formula	space group	system	method	remark	result
In<sub>3</sub>Ga<sub>5</sub>Se<sub>4</sub>S<sub>4</sub>	P3m1	I<sub>Se</sub> (site 4 of 4), on 1 of 12 sublattice sites	SCAN+rVV10	doubtful: it includes the strain energy of another functional's geometry	substitution energy E<sub>sub</sub> 1.67 eV
Mg4InPSe4	#36	-	r²SCAN+rVV10	-	net magnetic moment μ 0.00 μB/atom
LaYBi2	R-3m	-1% biaxial strain in the (10-10) plane	MACE-MPA-0 (machine-learned potential)	-	ΔE vs. the undeformed cell 1.860 meV/atom; mean in-plane stress σ<sub>∥</sub> (positive = tensile) -0.871 GPa
Ag2Cd3Cl8	C2/m	-	HSE06	-	calculated lowest direct bandgap 3.91 eV
NbAu<sub>2</sub>	P6/mmm	absolute temperature 300 K	r²SCAN	These force constants put the top of the spectrum at 198 cm⁻¹, where frozen waves give 189, so the fit is doubtful	cubic anharmonicity of the forces at classical thermal amplitudes as a percentage of the harmonic term 17; percent 4-phonon contribution to τ⁻¹ of heat-carrying phonons 13; 100 × κ<sub>C</sub>/(κ<sub>P</sub> + κ<sub>C</sub>) 1
BaSr<sub>5</sub>Mg<sub>4</sub>	P4/mmm	-	r²SCAN	-	principal EFG component V<sub>zz</sub> at the Ba site -5.81 ×10²¹ V/m²; barium electric field gradient (EFG) asymmetry parameter 0.00; size of the Ba NMR quadrupolar coupling C<sub>Q</sub> 33.1 MHz; highest NQR transition frequency for Ba 16.6 MHz
TiWSeTe<sub>3</sub>	P3m1	-	rVV10	without LO-TO splitting	ω<sub>max</sub>(Γ) 265 cm⁻¹
Mo2CoIr5	Amm2	-	r²SCAN	-	cell volume per atom 14.1 Å³/atom
InAl<sub>3</sub>N<sub>2</sub>As<sub>2</sub>	P3m1	-	GGA-PBEsol	without LO-TO splitting	ω<sub>max</sub>(Γ) 670 cm⁻¹
K<sub>2</sub>MnP<sub>2</sub>S<sub>7</sub>	P-1	-	r²SCAN+rVV10	-	effective hole mass at 24 degrees from the direction perpendicular to the a–c plane 12 m0; effective hole mass 13° away from the [110] direction 28 m0; hole effective mass at 22° from the c* axis 29 m0
Ca<sub>2</sub>LaCu(110) surface	P4mm	d<sub>slab</sub> = 5.1 Å	HISS+SOC	-	calculated band gap 0.00 eV
Ba<sub>2</sub>ZrSe<sub>4</sub>	I4/mmm	-	r²SCAN+rVV10	-	average QTAIM atomic volume of Ba 29.1 Å^3; average QTAIM atomic volume of Zr 12.7 Å^3; average QTAIM atomic volume of Se 37.0 Å^3
Co<sub>13</sub>Pt<sub>3</sub>	P-6m2	-	r²SCAN	-	magnitude of the spin contribution to the platinum magnetic moment in the presence of SOC 0.37 Bohr magnetons; total spin magnetic moment with spin-orbit coupling 25.37 μB per formula unit
CrPt8	I4/mmm	-	GGA-PBEsol	-	electron-phonon resistivity at 300 K 13.0 micro-ohm cm
Cs<sub>3</sub>BaMg<sub>2</sub>H<sub>9</sub>	P-3m1	-	HSE06	-	calculated band gap 3.55 eV
C6H6LiNO4	P21/c	-	r²SCAN+rVV10	-	second-order elastic constant C<sub>46</sub> 0.6 GPa